{"formula": "K4AgCuSiF12", "sg": "I41md", "xc": "r²SCAN+U+rVV10", "largest altermagnetic splitting between spin-up and spin-down bands [eV]": 0.44, "mean altermagnetic spin-splitting energy ⟨ΔE⟩ [eV]": 0.147, "energy of the lowest non-altermagnetic order relative to the lowest altermagnetic order [meV per magnetic atom]": 6.9}
{"formula": "MgV4O5", "sg": "I4/m", "xc": "r²SCAN+U", "largest altermagnetic splitting between spin-up and spin-down bands [eV]": 0.47, "mean altermagnetic spin-splitting energy ⟨ΔE⟩ [eV]": 0.104}